DFT results

Calculations on rhombohedral CaCo$_{15}$C$_{16}$O$_{48}$ (R-3, no. 148) with r2SCAN+U yield a unit cell volume (hexagonal axes, Z = 3) of 2287 Å³.